First-principles data

At the PET-OMat-S (machine-learned potential) level, ZrTi<sub>2</sub>V<sub>6</sub> in C2/m (with the lattice vectors of ZrTi<sub>2</sub>Nb<sub>6</sub>) shows a shear modulus (Hill average) of 15.73 GPa, a Young's modulus (Hill average) of 41.57 GPa, a Poisson's ratio (Hill average) of 0.322, a longitudinal speed of sound in a polycrystal of 3.492 km/s, a transverse speed of sound in a polycrystal of 1.791 km/s and an elastic Debye temperature of 225.7 K.

According to r2SCAN+rVV10, CuMnGaTe4 in P4122 has a net magnetic moment of 0.44 μB per atom.